{"formula": "potassium thiobenzoate", "sg": "C2/c", "xc": "r²SCAN+rVV10", "distance to the convex hull [meV per atom]": 159, "E_coh per atom [eV per atom]": 5.11, "mass per unit volume [g/cc]": 1.64}
{"formula": "Rb2CuMnS4", "sg": "Fddd", "xc": "r²SCAN+rVV10", "distance to the convex hull [meV per atom]": 37, "E_coh per atom [eV per atom]": 3.64, "mass per unit volume [g/cc]": 3.41}
{"formula": "C₁₆H₃₂CoN₂O₁₆P₄", "sg": "P1̄", "xc": "r²SCAN+rVV10", "distance to the convex hull [meV per atom]": 71, "E_coh per atom [eV per atom]": 4.64, "mass per unit volume [g/cc]": 1.72}
{"formula": "C₆H₆N₂O₂", "sg": "P2₁/c", "xc": "r²SCAN+rVV10", "distance to the convex hull [meV per atom]": 375, "E_coh per atom [eV per atom]": 4.85, "mass per unit volume [g/cc]": 1.55}
{"formula": "NaAg(NO₃)₂", "sg": "C2/c", "xc": "DFT (r2SCAN)", "distance to the convex hull [meV per atom]": 10, "E_coh per atom [eV per atom]": 3.70, "mass per unit volume [g/cc]": 3.34}
{"formula": "K₂NbH₆", "sg": "P6̄2m", "xc": "DFT (r2SCAN)", "distance to the convex hull [meV per atom]": 55, "E_coh per atom [eV per atom]": 2.69, "mass per unit volume [g/cc]": 2.70}
{"formula": "TlUF5", "sg": "P21/c", "xc": "r²SCAN+U", "distance to the convex hull [meV per atom]": 7, "mass per unit volume [g/cc]": 7.77}
{"formula": "CsTlZnI4", "sg": "P21/m", "xc": "r²SCAN+rVV10", "distance to the convex hull [meV per atom]": 0.0, "E_coh per atom [eV per atom]": 2.56, "mass per unit volume [g/cc]": 5.23, "DFT+SOC formation energy [eV per atom]": -1.001}
{"formula": "Rb₂NaLi₂ReO₆", "sg": "C2/m", "xc": "DFT (r2SCAN)", "distance to the convex hull [meV per atom]": 64, "E_coh per atom [eV per atom]": 4.44, "mass per unit volume [g/cc]": 4.58, "DFT+SOC formation energy [eV per atom]": -1.912}
{"formula": "C₁₄H₁₄ClN", "sg": "P1̄", "xc": "r²SCAN+rVV10", "distance to the convex hull [meV per atom]": 176, "E_coh per atom [eV per atom]": 4.96, "mass per unit volume [g/cc]": 1.43}
{"formula": "Cs2Rb3OsO6", "sg": "C2/m", "xc": "DFT (r2SCAN)", "distance to the convex hull [meV per atom]": 17, "E_coh per atom [eV per atom]": 3.86, "mass per unit volume [g/cc]": 5.45, "DFT+SOC formation energy [eV per atom]": -1.465}
{"formula": "K₃H₂I₃", "sg": "C2/m", "xc": "r²SCAN+rVV10", "distance to the convex hull [meV per atom]": 38, "E_coh per atom [eV per atom]": 2.71, "mass per unit volume [g/cc]": 2.83, "DFT+SOC formation energy [eV per atom]": -1.223}
{"formula": "Rb₃Na₂ReO₆", "sg": "C2/m", "xc": "DFT (r2SCAN)", "distance to the convex hull [meV per atom]": 37, "E_coh per atom [eV per atom]": 4.21, "mass per unit volume [g/cc]": 4.59, "DFT+SOC formation energy [eV per atom]": -1.788}
{"formula": "calcium orthotellurate", "sg": "R3̄", "xc": "DFT (r2SCAN)", "distance to the convex hull [meV per atom]": 0.0, "E_coh per atom [eV per atom]": 5.18, "mass per unit volume [g/cc]": 4.06, "DFT+SOC formation energy [eV per atom]": -2.613}
{"formula": "KGaGe", "sg": "P6̄m2", "xc": "DFT (r2SCAN)", "distance to the convex hull [meV per atom]": 0.0, "E_coh per atom [eV per atom]": 2.81, "mass per unit volume [g/cc]": 3.59}
{"formula": "C₁₂H₁₂AgN₅O₅S", "sg": "P1̄", "xc": "r²SCAN+rVV10", "distance to the convex hull [meV per atom]": 348, "E_coh per atom [eV per atom]": 4.75, "mass per unit volume [g/cc]": 2.08}
{"formula": "Sr₆SnSi₂", "sg": "Immm", "xc": "DFT (r2SCAN)", "distance to the convex hull [meV per atom]": 72, "E_coh per atom [eV per atom]": 3.08, "mass per unit volume [g/cc]": 3.60, "DFT+SOC formation energy [eV per atom]": -0.488}
{"formula": "AsN₄S₄F₅", "sg": "P2₁/m", "xc": "r²SCAN+rVV10", "distance to the convex hull [meV per atom]": 271, "E_coh per atom [eV per atom]": 3.52, "mass per unit volume [g/cc]": 2.74}
{"formula": "MgSnAsP", "sg": "I2₁2₁2₁", "xc": "r²SCAN+rVV10", "distance to the convex hull [meV per atom]": 3, "E_coh per atom [eV per atom]": 3.37, "mass per unit volume [g/cc]": 3.97, "DFT+SOC formation energy [eV per atom]": -0.399}
{"formula": "CaSc2O4", "sg": "Fd-3m", "xc": "DFT (r2SCAN)", "distance to the convex hull [meV per atom]": 25, "E_coh per atom [eV per atom]": 6.74, "mass per unit volume [g/cc]": 3.46, "lab value": "CaSc2O4 (Pnma): density = 3.89 g/cm³"}
{"formula": "Na₅OsO₆", "sg": "C2/m", "xc": "DFT (r2SCAN)", "distance to the convex hull [meV per atom]": 0.0, "E_coh per atom [eV per atom]": 4.17, "mass per unit volume [g/cc]": 4.70, "DFT+SOC formation energy [eV per atom]": -1.623}
{"formula": "ordered Sr₀.₅Ca₀.₅H₂", "sg": "Pnma", "xc": "DFT (r2SCAN)", "distance to the convex hull [meV per atom]": 16, "E_coh per atom [eV per atom]": 2.85, "mass per unit volume [g/cc]": 2.74}
{"formula": "EuZrS₃", "sg": "Pnma", "xc": "DFT (r2SCAN)", "distance to the convex hull [meV per atom]": 0.0, "E_coh per atom [eV per atom]": 5.44, "mass per unit volume [g/cc]": 4.91}
{"formula": "Na₂InSbSe₄", "sg": "P2/m", "xc": "r²SCAN+rVV10", "distance to the convex hull [meV per atom]": 21, "E_coh per atom [eV per atom]": 3.18, "mass per unit volume [g/cc]": 5.06, "DFT+SOC formation energy [eV per atom]": -0.857}
{"formula": "Cs₂KSbCl₆", "sg": "P2₁/c", "xc": "r²SCAN+rVV10", "distance to the convex hull [meV per atom]": 14, "E_coh per atom [eV per atom]": 3.19, "mass per unit volume [g/cc]": 3.13, "DFT+SOC formation energy [eV per atom]": -1.875}
{"formula": "K₃CeF₇", "sg": "Cm", "xc": "DFT (r2SCAN)", "distance to the convex hull [meV per atom]": 5, "E_coh per atom [eV per atom]": 4.67, "mass per unit volume [g/cc]": 3.10}
{"formula": "Na3Tl3HgCl8", "sg": "R-3m", "xc": "r²SCAN+rVV10", "distance to the convex hull [meV per atom]": 43, "E_coh per atom [eV per atom]": 2.93, "mass per unit volume [g/cc]": 4.67, "DFT+SOC formation energy [eV per atom]": -1.444}
{"formula": "C₆H₈N₂O₃", "sg": "P1̄", "xc": "r²SCAN+rVV10", "distance to the convex hull [meV per atom]": 221, "E_coh per atom [eV per atom]": 4.75, "mass per unit volume [g/cc]": 1.52}
{"formula": "Bi₆Zn₃Fe₄O₂₄", "sg": "P1̄", "xc": "r²SCAN+U", "distance to the convex hull [meV per atom]": 135, "mass per unit volume [g/cc]": 6.78, "DFT+SOC formation energy [eV per atom]": -1.111}
{"formula": "palladium(II) bromide", "sg": "C2/c", "xc": "r²SCAN+rVV10", "distance to the convex hull [meV per atom]": 21, "E_coh per atom [eV per atom]": 2.85, "mass per unit volume [g/cc]": 5.50, "lab value": "PdBr2 (P21/c): cohesive energy = 2.47 eV per atom (heats of formation); PdBr2 (amorphous): density = 5.173 g/cm³ (288 K)"}
{"formula": "Rb₂MgSe₂", "sg": "Ibam", "xc": "r²SCAN+rVV10", "distance to the convex hull [meV per atom]": 0.0, "E_coh per atom [eV per atom]": 3.24, "mass per unit volume [g/cc]": 3.54}
{"formula": "Rb₃Li₂HgF₉", "sg": "P3̄m1", "xc": "DFT (r2SCAN)", "distance to the convex hull [meV per atom]": 23, "E_coh per atom [eV per atom]": 3.33, "mass per unit volume [g/cc]": 4.67, "DFT+SOC formation energy [eV per atom]": -2.420}